Simulation summary

Within PET-OMat-S (machine-learned potential), Lu$_2$NiRh [#123] is found to have an elastic stiffness c44 of 42.20 GPa, a VRH Poisson's ratio of 0.313, a longitudinal sound speed in the polycrystalline material of 3.796 km/s, a S-wave velocity of the polycrystalline material of 1.980 km/s and a θ$_D$ from the mean sound velocity of 250.0 K.
CdF$_6$Ir [#148] was studied in SevenNet-l3i5 (machine-learned potential), where its elastic stiffness c44 equals 10.79 GPa, its VRH Poisson's ratio equals 0.280, its longitudinal sound speed in the polycrystalline material equals 2.225 km/s, its S-wave velocity of the polycrystalline material equals 1.230 km/s and its θ$_D$ from the mean sound velocity equals 161.6 K.
CaPt$_2$Zn$_3$ [#191] was studied in PET-MAD-S 1.6 (machine-learned potential), where its elastic stiffness c44 equals 64.00 GPa, its VRH Poisson's ratio equals 0.301, its longitudinal sound speed in the polycrystalline material equals 4.153 km/s, its S-wave velocity of the polycrystalline material equals 2.217 km/s and its θ$_D$ from the mean sound velocity equals 284.4 K.
AuIr$_2$Zr [#123] was studied in PET-OMAD-S (machine-learned potential), where its elastic stiffness c44 equals 139.4 GPa, its VRH Poisson's ratio equals 0.276, its longitudinal sound speed in the polycrystalline material equals 4.809 km/s, its S-wave velocity of the polycrystalline material equals 2.675 km/s and its θ$_D$ from the mean sound velocity equals 353.3 K.
Al$_3$NiTi$_2$ [#166] was studied in PET-OMat-S (machine-learned potential), where its elastic stiffness c44 equals 88.31 GPa, its VRH Poisson's ratio equals 0.218, its longitudinal sound speed in the polycrystalline material equals 7.484 km/s, its S-wave velocity of the polycrystalline material equals 4.493 km/s and its θ$_D$ from the mean sound velocity equals 600.4 K.
Within PET-OMat-S (machine-learned potential), CaGa$_2$MgNi [#123] is found to have an elastic stiffness c44 of 9.27 GPa and a VRH Poisson's ratio of 0.305.
GeTaTi$_2$ [#123] was studied in PET-MAD-S 1.6 (machine-learned potential), where its elastic stiffness c44 equals 74.72 GPa and its VRH Poisson's ratio equals 0.343.
Within EAM (force field), Mo6PtNi2 [P-3m1] is found to have an elastic stiffness c44 of 27.19 GPa, a VRH Poisson's ratio of 0.380, a longitudinal sound speed in the polycrystalline material of 3.724 km/s, a S-wave velocity of the polycrystalline material of 1.638 km/s and a θ$_D$ from the mean sound velocity of 220.2 K.
Cu$_4$ScZr$_3$ [#123] was studied in SevenNet-0 (machine-learned potential), where its elastic stiffness c44 equals 32.98 GPa, its VRH Poisson's ratio equals 0.425, its longitudinal sound speed in the polycrystalline material equals 4.445 km/s, its S-wave velocity of the polycrystalline material equals 1.601 km/s and its θ$_D$ from the mean sound velocity equals 208.7 K.
Within SevenNet-l3i5 (machine-learned potential), Pd4Au5 [I4/mmm] is found to have an elastic stiffness c44 of 53.55 GPa, a VRH Poisson's ratio of 0.393, a longitudinal sound speed in the polycrystalline material of 3.531 km/s, a S-wave velocity of the polycrystalline material of 1.481 km/s and a θ$_D$ from the mean sound velocity of 194.6 K.
Within PET-OMat-S+D3(BJ) (machine-learned potential), CsSrBiBr6 [P312] is found to have an elastic stiffness c44 of 4.57 GPa, a VRH Poisson's ratio of 0.348, a longitudinal sound speed in the polycrystalline material of 1.917 km/s, a S-wave velocity of the polycrystalline material of 0.924 km/s and a θ$_D$ from the mean sound velocity of 88.47 K.
KS$_2$Y [#166] (in the unit cell of KLaS$_2$) was studied in CHGNet 0.3.0 (machine-learned potential), where its elastic stiffness c44 equals 5.84 GPa, its VRH Poisson's ratio equals 0.281, its longitudinal sound speed in the polycrystalline material equals 3.342 km/s, its S-wave velocity of the polycrystalline material equals 1.845 km/s and its θ$_D$ from the mean sound velocity equals 198.1 K.
Within PBEsol, BaMnO$_6$W [#149] is found to have an elastic stiffness c44 of 34.24 GPa, a highest spin magnetic moment among all atomic sites of 2.709 Bohr magnetons, a VRH Poisson's ratio of 0.324, a longitudinal sound speed in the polycrystalline material of 5.059 km/s, a S-wave velocity of the polycrystalline material of 2.580 km/s and a θ$_D$ from the mean sound velocity of 355.2 K.
Mg$_4$RhZn [#123] was studied in SevenNet-l3i5 (machine-learned potential), where its elastic stiffness c44 equals 33.42 GPa, its VRH Poisson's ratio equals 0.354, its longitudinal sound speed in the polycrystalline material equals 3.867 km/s, its S-wave velocity of the polycrystalline material equals 1.838 km/s and its θ$_D$ from the mean sound velocity equals 234.0 K.
Mo$_2$RhV [#123] was studied in PET-OMat-S (machine-learned potential), where its elastic stiffness c44 equals 75.59 GPa, its VRH Poisson's ratio equals 0.385, its longitudinal sound speed in the polycrystalline material equals 5.660 km/s, its S-wave velocity of the polycrystalline material equals 2.451 km/s and its θ$_D$ from the mean sound velocity equals 336.1 K.
HgSe$_3$TeZn$_3$ [#156] was studied in Stillinger-Weber (force field), where its elastic stiffness c44 equals 20.63 GPa, its VRH Poisson's ratio equals 0.336, its longitudinal sound speed in the polycrystalline material equals 3.982 km/s, its S-wave velocity of the polycrystalline material equals 1.981 km/s and its θ$_D$ from the mean sound velocity equals 225.8 K.
Ti2AlCu [P4/mmm] was studied in EAM (force field) (remark: doubtful: it relaxed to a cell whose proportions differ from the given one's by over 8%), where its elastic stiffness c44 equals 58.36 GPa, its VRH Poisson's ratio equals 0.340, its longitudinal sound speed in the polycrystalline material equals 5.616 km/s, its S-wave velocity of the polycrystalline material equals 2.764 km/s and its θ$_D$ from the mean sound velocity equals 366.2 K.
Within PET-OMAD-S (machine-learned potential), GaIr$_2$Sc$_3$ [#123] is found to have an elastic stiffness c44 of 84.15 GPa, a VRH Poisson's ratio of 0.381, a longitudinal sound speed in the polycrystalline material of 4.177 km/s, a S-wave velocity of the polycrystalline material of 1.833 km/s and a θ$_D$ from the mean sound velocity of 240.2 K.
Cl$_2$I$_2$MgTl$_2$ [#139] (external pressure of 1.5 GPa) was studied in MACE-MPA-0 (machine-learned potential), where its elastic stiffness c44 equals 5.73 GPa, its VRH Poisson's ratio equals 0.342, its longitudinal sound speed in the polycrystalline material equals 2.747 km/s, its S-wave velocity of the polycrystalline material equals 1.345 km/s and its θ$_D$ from the mean sound velocity equals 142.7 K.
Within PET-OMat-S (machine-learned potential), Al$_3$GaN$_2$P$_2$ [#156] is found to have an elastic stiffness c44 of 46.46 GPa, a VRH Poisson's ratio of 0.287, an empirical-model Hv of 7.838 GPa, a longitudinal sound speed in the polycrystalline material of 7.371 km/s, a S-wave velocity of the polycrystalline material of 4.031 km/s and a θ$_D$ from the mean sound velocity of 535.2 K.
InSbSe2 [R-3m] was studied in PET-OMat-S (machine-learned potential), where its elastic stiffness c44 equals 27.72 GPa, its VRH Poisson's ratio equals 0.327, its longitudinal sound speed in the polycrystalline material equals 3.376 km/s, its S-wave velocity of the polycrystalline material equals 1.711 km/s and its θ$_D$ from the mean sound velocity equals 187.8 K.
Within MACE-MPA-0 (machine-learned potential), MgCd2As2 [P-3m1] is found to have an elastic stiffness c44 of 9.25 GPa, a VRH Poisson's ratio of 0.397, a longitudinal sound speed in the polycrystalline material of 3.252 km/s, a S-wave velocity of the polycrystalline material of 1.344 km/s and a θ$_D$ from the mean sound velocity of 159.0 K.
B$_2$BiP [#160] was studied in r²SCAN, where its elastic stiffness c44 equals 81.73 GPa, its VRH Poisson's ratio equals 0.177, its longitudinal sound speed in the polycrystalline material equals 5.871 km/s, its S-wave velocity of the polycrystalline material equals 3.676 km/s and its θ$_D$ from the mean sound velocity equals 479.6 K.
Within SevenNet-l3i5 (machine-learned potential), Ba2TcSe4 [I4/mmm] (remark: doubtful: it relaxed to a cell whose proportions differ from the given one's by over 8%) is found to have an elastic stiffness c44 of 6.25 GPa, a VRH Poisson's ratio of 0.358, a longitudinal sound speed in the polycrystalline material of 3.133 km/s, a S-wave velocity of the polycrystalline material of 1.474 km/s and a θ$_D$ from the mean sound velocity of 159.9 K.